Simulation summary

Calculations on scheelite-type BaWO4 (I41/a) with HSE06 yield a magnetic moment of 0.00 μB/formula unit. With r²SCAN+D4, we obtain for LaAc3Te6 (R-3c, no. 167) a magnetic moment per formula unit of 0.00 μB. Calculations on Ga3IrO6 (P21/m, no. 11) with r²SCAN yield a magnetic moment per formula unit of 0.00 μB. With r²SCAN, we obtain for B4P4N4Se3 (C2/m, no. 12) a net moment per formula unit of 0.00 μB.